First-principles data

Within r2SCAN+rVV10, Rb2MnTe2 (space group Ibam) is found to have an absolute value of eQV_zz/h at the manganese nucleus of 7.50 MHz, a highest ν_NQR(Mn) of 2.11 MHz, a Vzz(Te) of -10.2 ×10²¹ V/m² and a tellurium electric field gradient (EFG) asymmetry parameter of 0.27.
Pd4Sc3Ca (space group #123) was studied in r²SCAN, where its formation enthalpy equals -0.9 eV per atom.
S vacancy in Hg4SeS3 (space group Pmn21) (site 4b at 0.25 0.33 0.11) was studied in r2SCAN+rVV10 with HSE06 band edges (remark: further charges may be stable), where its (2+/+) CTL above the VBM equals 0.30 eV, its (2+/+) CTL below the CBM equals 0.01 eV, its (+/0) CTL above the VBM equals 0.30 eV and its donor ionization energy (+/0) equals 0.00 eV.
Within r²SCAN, a (111) slab of AuBiOTe (space group #129) (outermost layer a half layer of Au, subsurface Bi) is found to have a change in distance of the outermost Au atoms from the slab midplane on relaxation of -0.74 Å.
Sc5CdZn4 (space group P4/mmm) was studied in r²SCAN, where its reflectivity at 450 nm equals 46 %, its reflectivity at 550 nm equals 49 %, its reflectivity at 633 nm equals 50 % and its reflectivity at 650 nm equals 50 %.
A Zn-on-Ga antisite defect in GaZn2AgSe4 (space group #121) was studied in r2SCAN with HSE06 band edges (remark: further charges may be stable), where its acceptor ionization energy (0/-) equals 0.19 eV and its (0/-) CTL below the CBM equals 1.65 eV.
Within r²SCAN, KBPO4F (space group #9) (remark: signs depend on the cell's orientation) is found to have an ionic Pockels tensor component r53^ion of 0.42 pm/V, an ionic Pockels tensor component r31^ion of 0.33 pm/V, an ionic Pockels tensor component r21^ion of -0.02 pm/V, an ionic Pockels tensor component r62^ion of 0.00 pm/V, an ionic Pockels tensor component r42^ion of 0.24 pm/V and an ionic Pockels tensor component r11^ion of -0.16 pm/V.
Within r²SCAN, ZrScLuCaS6 (space group #5) is found to have a calculated density of 3.73 g cm⁻³, an E_hull (compound itself excluded from the hull) of -6 meV/atom and a cohesive energy of 5.56 eV per atom.
melt-quenched amorphous SiMgTiOx (Si:Mg:Ti = 58:37:5) was studied in a learned potential, where its mass density (ρ) equals 2.539 g cm⁻³, its number density (ρN) equals 74.805 atoms/nm³ and its mean cationic coordination number equals 4.322.
Within r²SCAN, Sc4Ni2Cu3 (space group P-3m1) is found to have an elastic constant C11 of 165 GPa, an elastic constant C12 of 88.1 GPa, an elastic constant C13 of 66.8 GPa, an elastic constant C33 of 131 GPa, an elastic constant C44 of 19.0 GPa and an elastic constant C14 of 2.1 GPa.
SnPt2Ge2 (space group #12) was studied in r²SCAN, where its elastic constant C44 equals 79.9 GPa, its elastic constant C55 equals 55.6 GPa, its elastic constant C66 equals 30.1 GPa, its elastic constant C15 equals -17.3 GPa, its elastic constant C25 equals 11.9 GPa and its elastic constant C35 equals -26.5 GPa.
Within r2SCAN+U, MnAuO3 (space group P21/m) is found to have a Mn RMS displacement per axis at 298 K of 0.072 Å, an Au RMS displacement per axis at 298 K of 0.067 Å and an O RMS displacement per axis at 298 K of 0.088 Å.
Within r²SCAN, Ti4MnSe8 (space group #216) is found to have a volume of 23 Å^3/atom.
Within optB88-vdW, ordered Cd0.2Hg0.8Se0.6Te0.4 (space group #44) is found to have a volume of 32 Å^3/atom.
RhCaTlF6 (space group #74) was studied in r2SCAN shifted to the HSE06 gap, where its refractive index n along [100] at λ = 589 nm equals 1.71, its refractive index along the b axis at 589 nm equals 1.61 and its refractive index along the c axis at 589 nm equals 1.61.
Ni2Co5Fe (space group #139) was studied in WC, where its DOS within ~0.2 eV of EF equals 1.168 states/eV per atom, its spin polarization ratio near the Fermi energy equals -74.24 % and its maximum spin magnetic moment on a single atom equals 2.585 μ_B.
Within HSE06, a Bi–Cl defect pair (Bi_Si–Cl_i) in Si (remark: shallow levels aren't counted) is found to have a most negative thermodynamically stable charge state of 0 e.
Na2CuO2 (space group Immm) was studied in r²SCAN, where its net spin moment equals 0.0 μ_B/atom.
Zr3Pd4Bi4 (space group I-42m) was studied in r2SCAN + SOC, where its spin splitting of the valence band equals 40 meV, its linear-in-k valence-band spin-splitting parameter equals 0.56 eV Å, its conduction-electron spin splitting equals 12 meV and its spin-splitting coefficient α for conduction electrons equals 0.39 eV Å.
PtPd2Ti3Ge2Si (space group #38) ([001] axis strained by +3%, remaining dimensions unchanged) was studied in PBEsol, where its theoretical energy band gap equals 0.0 eV.
Within r²SCAN, the (110) surface of CaB4 (space group P4/mbm) (ending in Ca2B2 over B and, on the other side, ending in B over 2 B) is found to have an average surface energy of 2.25 J m⁻² and an average isotropic surface stress (positive = tensile) of -0.2 N/m.
Within r²SCAN, Rh4WMg3 (space group #123) is found to have a N(EF) with SOC of 0.54 per eV per atom and a cohesion energy calculated with SO coupling of 4.59 eV per atom.
The (111) surface of NbFeSb (space group F-43m) (ending in Sb over Fe, from the bulk band edges) was studied in r²SCAN, where its VBM depth below vacuum equals 4.9 eV.
In experiments on SnS2 (P-3m1), the smallest direct gap is 2.88 eV (CdI2 type (C6), direct transition, optical absorption). Within QSGW, berndtite (SnS2) (space group #164) (after r2SCAN+rVV10 structural relaxation) is found to have a theoretical direct gap Eg^dir of 3.36 eV.